We ran DFT (r2SCAN) on MgCu2Si (P63/mmc) and found that its net magnetic moment μ is 0.00 μB per atom. When TaH2 (Fm-3m) is calculated with DFT (r2SCAN), the volume per atom is 7.7 A^3/atom.